According to r2SCAN with HSE06 band edges, the point defect Vac_Se in Zn5Se4S [R3m, No. 160] (Wyck. 3a, frac. coords. 0 0 0.95) (remark: further charges may be stable) has an E(+2/0) - E_VBM of 1.28 eV, an E_CBM - E(+2/0) of 1.18 eV, an E(0/−2) - E_VBM of 2.22 eV and an E_CBM - E(0/−2) of 0.23 eV.

According to HSE06 hybrid DFT, the point defect F_O in theta-Al2O3 [C2/m, No. 12] has an E(+1/−1) - E_VBM of 6.08 eV and an E_CBM - E(+1/−1) of 0.48 eV.

At the HSE06 hybrid DFT level, the point defect Vac_Se in BiAl2Se4 [P4/nnc, No. 126] shows an E(+2/0) - E_VBM of 1.54 eV, an E_CBM - E(+2/0) of 1.48 eV, an E(0/−2) - E_VBM of 1.75 eV, an E_CBM - E(0/−2) of 1.27 eV, an E(−2/−3) - E_VBM of 2.50 eV and an E_CBM - E(−2/−3) of 0.52 eV.

At the HSE06 hybrid DFT level, the N_O-In_Hf associate in baddeleyite-type HfO2 shows an E(+4/+3) - E_VBM of 0.74 eV, an E_CBM - E(+4/+3) of 4.95 eV, an E(+3/+1) - E_VBM of 1.60 eV, an E_CBM - E(+3/+1) of 4.09 eV, an E(+1/−2) - E_VBM of 2.10 eV and an E_CBM - E(+1/−2) of 3.59 eV.

According to HSE06 hybrid DFT, interstitial H in BaBiBS4 [C2/m] has an E(+1/−1) - E_VBM of 1.80 eV and an E_CBM - E(+1/−1) of 0.99 eV.

According to r2SCAN+rVV10 with HSE06 band edges, the point defect Li_Mg in SrMg2Bi2 [P-3m1, No. 164] has an E(0/−1) - E_VBM of 0.02 eV and an E_CBM - E(0/−1) of 1.10 eV.

At the DD-RSH-CAM level, the point defect Zr_i in Zr3SiO8 [I-42m, No. 121] (remark: further charges may be stable) shows an E(+1/0) - E_VBM of 5.73 eV and an E_CBM - E(+1/0) of 1.02 eV.

According to DD-RSH-CAM, the point defect F_O in RbOH·H2O [Cmc21, No. 36] (Wyck. 4a, frac. coords. 0 0.16 0.49) has an E(+1/−1) - E_VBM of 6.54 eV and an E_CBM - E(+1/−1) of 2.64 eV.

According to HSE06 hybrid DFT, the point defect Mo_i in Mg3MoN4 [Pmn21, No. 31] (remark: further charges may be stable) has an E(+3/+2) - E_VBM of 1.28 eV and an E_CBM - E(+3/+2) of 2.98 eV.

At the r2SCAN meta-GGA level, the Hf_Al-B_Al associate in AlN shows an E(+2/+1) - E_VBM of -0.28 eV, an E(+1/0) - E_VBM of 4.10 eV and an E(0/−1) - E_VBM of 4.48 eV.

According to HSE06 hybrid DFT, the C_i-Al_Si associate in Si (remark: Al_Si–C_i can rearrange into a lower defect) has an E(0/−1) - E_VBM of 0.80 eV and an E_CBM - E(0/−1) of 0.34 eV.

According to r2SCAN meta-GGA, the point defect Hf_Si in a-Hf2Si2N2O5 (averaged over sites) (remark: the same calculation in HSE06 failed its lab check in oxides; a learned potential made the glass) has an E(+1/0) - E_VBM of 0.13 eV and an E(0/−1) - E_VBM of 3.13 eV.

At the DD-RSH-CAM level, the point defect P_O in monoclinic ZrO2 [P21/c, No. 14] (Wyck. 4e, frac. coords [0.43, 0.17, 0.66]) (remark: further charges may be stable) shows an E(+3/+1) - E_VBM of 3.72 eV, an E_CBM - E(+3/+1) of 2.56 eV, an E(+1/−1) - E_VBM of 4.21 eV and an E_CBM - E(+1/−1) of 2.06 eV.

According to HSE06 hybrid DFT, the point defect Li_Ca in BaCaMgSbP [Cmc21, No. 36] (remark: further charges may be stable) has an E(0/−1) - E_VBM of 0.04 eV and an E_CBM - E(0/−1) of 1.26 eV.

According to r2SCAN with HSE06 band edges, the point defect H_i in α-SrCN2 has an E(+1/−1) - E_VBM of 2.69 eV and an E_CBM - E(+1/−1) of 2.15 eV.

According to HSE06 hybrid DFT, the point defect Al_Mg in SrMgP3O2N5 [P21/c, No. 14] (remark: further charges may be stable) has an E(+1/0) - E_VBM of 4.90 eV, an E_CBM - E(+1/0) of 0.72 eV, an E(0/−1) - E_VBM of 4.98 eV and an E_CBM - E(0/−1) of 0.63 eV.

According to HSE06 hybrid DFT, the point defect C_Si in a-Si2N2O (averaged over sites) (remark: this method failed its lab check in oxides; a learned potential made the glass; the carrier often lies away from the defect) has an E(+1/0) - E_VBM of 0.65 eV and an E_CBM - E(+1/0) of 4.03 eV.

According to r2SCAN+rVV10 with HSE06 band edges, F on Se's site in Sr2Si2Se5 [P21/c] (site 4e at 0.33 0.51 0.29) has an E(+1/−1) - E_VBM of 2.01 eV and an E_CBM - E(+1/−1) of 0.84 eV.

At the HSE06 hybrid DFT level, the point defect P_Ga in a-InGaZnO4 (averaged over sites) (remark: this method failed its lab check; a learned potential made the glass; only 2 of 6 sites gave a value) shows an E(+2/+1) - E_VBM of 3.01 eV, an E_CBM - E(+2/+1) of -0.27 eV and an E(+1/0) - E_VBM of 2.90 eV.

At the DD-RSH-CAM level, the point defect Vac_O in orthorhombic CaTiO3 [Pnma, No. 62] (4c position, (x, y, z) = (0.48, 0.25, 0.58)) (remark: further charges may be stable; By its imaginary polar vibration the perfect crystal would distort at 0 K, and these numbers are for the undistorted form) shows an E(+2/+1) - E_VBM of 4.94 eV, an E_CBM - E(+2/+1) of 0.00 eV, an E(+1/0) - E_VBM of 4.94 eV and an E_CBM - E(+1/0) of 0.00 eV.

According to r2SCAN meta-GGA, the N_O-N_O associate in anatase (TiO2) (remark: N_O–N_O(+6) may not be converged; a level of N_O–N_O may be missing) has an E(+6/+4) - E_VBM of 0.40 eV.

At the HSE06 hybrid DFT level, the point defect Ga_Si in orthorhombic Ru2Si3 (8d site (0.13, 0.4, 0.4)) shows an E(0/−1) - E_VBM of 0.00 eV and an E_CBM - E(0/−1) of 1.09 eV.

According to DD-RSH-CAM, the point defect Vac_Te in Mg2TeS [P3m1, No. 156] (remark: further charges may be stable) has an E(+2/+1) - E_VBM of 1.34 eV, an E_CBM - E(+2/+1) of 1.75 eV, an E(+1/0) - E_VBM of 1.38 eV and an E_CBM - E(+1/0) of 1.71 eV.

At the r2SCAN with HSE06 band edges level, the point defect Li_Ca in Ca5Si2O8(CO3) [P21/c, No. 14] (Wyck. 4e, frac. coords [0.33, 0.01, 0.13]) (remark: further charges may be stable) shows an E(0/−1) - E_VBM of 1.15 eV and an E_CBM - E(0/−1) of 5.25 eV.